First-principles data

Formula & Symmetry & Theory & Platinum 5d occupation number per atom & Centroid of the occupied Pt 5d PDOS (E$_F$ = 0) [eV] & Ruthenium 4d occupation number per atom & Centroid of the occupied Ru 4d PDOS (E$_F$ = 0) [eV] & Oxygen 2p occupation number per atom & Centroid of the occupied O 2p PDOS (E$_F$ = 0) [eV] \\
\hline
Sr$_2$PtRuO$_6$ & C2/m & DFT (r2SCAN) & 7.9 & -3.14 & 5.6 & -4.15 & 5.0 & -3.20 \\